[DFT-PBE] 4H-SiC, (0001)-plane biaxial strain: +4.5%: calculated Eg^dir = 3.075 eV; vs experiment: unstrained SiC (3C, F-43m): smallest direct gap 5.8 eV (X5v-X1c critical point transition, assigned with band calculation, reflectivity)
[DFT-HSE06] GaBAs2 in R3m, +3% uniaxial strain along [0001], other dimensions held: calculated Eg^dir = 0.929 eV
[HSE03] gallium arsenide GaAs: calculated Eg^dir = 1.242 eV; vs experiment: band gap 1.43 eV (zincblende)
[DFT-r2SCAN] InGaPAs in P3m1, -1.2% biaxial strain in the (0001) plane: calculated Eg^dir = 0.327 eV
[DFT-PBEsol] CuGaSTe in R3m, uniaxial strain ε = -1% along [0001] (remark: doubtful: the gap is so narrow that the bands may be crossed or inverted): calculated Eg^dir = 0.499 eV
[AM05] rutile-type MgH₂, uniaxial strain ε = -1% along [110]: calculated Eg^dir = 4.358 eV
[HSE06@PBE] scheelite-type BaWO₄ in I4₁/a, (001) facet, slab thickness = 9.7 Å: calculated Eg^dir = 6.263 eV
[SCAN] barium titanium oxide Ba₂TiO₄ in I4/mmm, lattice fixed to that of Ba₂HfO₄: calculated Eg^dir = 2.280 eV
[GW (G0W0 from PBE)] TiGeO₄ in Cmmm, lattice fixed to that of SnGeO₄: calculated Eg^dir = 2.104 eV
[LDA (VWN)] VCoSn intermetallic in F-43m, lattice fixed to that of NbCoSn: calculated Eg^dir = 1.031 eV
[vdW-DF2] tetragonal PbTiO3 in P4mm, +1% biaxial strain in the (001) plane: calculated Eg^dir = 2.183 eV
[DFT (LDA)] NbOI₂ in C2, isolated sheet, 2L (remark: doubtful): calculated Eg^dir = 0.544 eV